{"formula": "Gd3ScO6", "sg": "R-3, rhombohedral", "case": "(11-20) facet, terminated by a half layer of Gd over O", "xc": "r2SCAN meta-GGA", "E_SS − E_V (filled surface states) [eV]": 0.11, "unoccupied surface-state position below the conduction band edge [eV]": 2.11, "direction-averaged surface stress (tensile positive) [N/m]": 0.4}
{"formula": "hexagonal perovskite RbNiCl3", "case": "(21-30) facet, terminated by Cl over Cl, Rb and Cl", "xc": "r2SCAN+U", "E_SS − E_V (filled surface states) [eV]": 0.57, "unoccupied surface-state position below the conduction band edge [eV]": 0.14, "direction-averaged surface stress (tensile positive) [N/m]": -0.1}
{"formula": "monoclinic Na3VF6", "case": "(010) facet, terminated by F over F", "xc": "r2SCAN+U", "E_SS − E_V (filled surface states) [eV]": 0.53, "direction-averaged surface stress (tensile positive) [N/m]": -0.2}
{"formula": "SrCu2(SeO3)2Cl2", "sg": "P21, monoclinic", "case": "(101) facet, terminated by CuCl over SeO", "xc": "r2SCAN meta-GGA", "E_SS − E_V (filled surface states) [eV]": 0.12, "direction-averaged surface stress (tensile positive) [N/m]": -0.2}